According to r2SCAN meta-GGA, Ca6Au5Ge [Cmmm] has an elastic constant C11 of 91.2 GPa, an elastic constant C12 of 34.5 GPa, an elastic constant C13 of 37.5 GPa, an elastic constant C22 of 89.6 GPa, an elastic constant C23 of 39.0 GPa and an elastic constant C33 of 91.4 GPa.
According to r2SCAN+U, Ni2ScGeO6 [P1] has an elastic constant C44 of 96.5 GPa, an elastic constant C55 of 97.8 GPa, an elastic constant C66 of 97.1 GPa, an elastic constant C14 of 3.1 GPa, an elastic constant C15 of 10.0 GPa and an elastic constant C16 of 10.8 GPa.